DFT results

Q: What does GFN1-xTB (tight binding) give for rock-salt indium nitride (space group #225)?
A: The unit-cell volume (Z = 4) is 114.7 Å³ and the volume per atom is 14.34 Å³.

Q: What does GGA-PBEsol give for LaY₂In₆ (space group #191)?
A: The unit-cell volume is 227.5 Å³, the number of atoms in the cell is 9 and the volume per atom is 25.27 Å³.

Task: estimate the r²SCAN result for BaYAgSe₃ (space group #63).
Answer: unit-cell volume (Z = 4) 653.5 Å³

Q: What does GGA-PBEsol give for HfZr2N3 (space group I4/mmm)?
A: The unit-cell volume (12 atoms) is 139.8 Å³.

Task: estimate the PBE+U result for Co3Bi4O6F6 (space group P1).
Answer: unit-cell volume (19 atoms) 287.9 Å³

Task: estimate the DFT-LDA result for Mo₇Ru (space group #229).
Answer: unit-cell volume 238.0 Å³ and number of formula units Z 2

Q: What does GGA-PBEsol give for CsRbS (space group #131)?
A: The unit-cell volume (6 atoms) is 242.1 Å³ and the volume per atom is 40.36 Å³.

Task: estimate the DFT-LDA result for ordered P₂Se₀.₅S₂.₅ (space group #8).
Answer: unit-cell volume (20 atoms) 365.4 Å³

Task: estimate the r2SCAN+rVV10 result for AlCrO₄F (space group #85).
Answer: unit-cell volume (Z = 2) 149.5 Å³

Q: What does GGA-PBEsol give for Ga5ScN6 (space group Pmm2)?
A: The unit-cell volume is 141.9 Å³ and the number of formula units Z is 1.

Q: What does GGA-PBEsol give for Ag₂InSbSe₄ (space group #42)?
A: The unit-cell volume (Z = 4) is 858.8 Å³.

Task: estimate the BLYP result for BaAl₂P₂ (space group #194).
Answer: unit-cell volume 262.5 Å³ and number of atoms in the cell 10